When K3RbAl4As4O2 [P1] is calculated with SevenNet-0+D3(BJ) (machine-learned potential), the cell volume (14 atoms) is 320.7 Å³.
We ran HSE06 hybrid DFT on CdHgS2 [Cm] and found that its cell volume (8 atoms) is 205.9 Å³.
When weissbergite (TlSbS2) [P-1] is calculated with DFT (PBEsol), the cell volume is 412.3 Å³ and the number of formula units Z is 4.
We ran r2SCAN meta-GGA on U2Pd2Sn [P4/mbm] (remark: doubtful: the cell isn't fully relaxed) and found that its cell volume is 225.9 Å³ and its number of atoms in the cell is 10.
When CrAgTe4 [P2/m] is calculated with r2SCAN meta-GGA (remark: not the ground state), the cell volume (Z = 1) is 171.6 Å³.
We ran HSE06 hybrid DFT on Ir2(SO4)3 [P21/c] and found that its cell volume (68 atoms) is 815.3 Å³ and its volume per atom is 11.99 Å³.
We ran r2SCAN meta-GGA on face-centered cubic Pt and found that its cell volume is 61.16 Å³, its number of atoms in the cell is 4 and its volume per atom is 15.29 Å³.
We ran DFT (PBE) on Pb2SeTe [P-4m2] and found that its cell volume is 179.1 Å³ and its number of atoms in the cell is 4.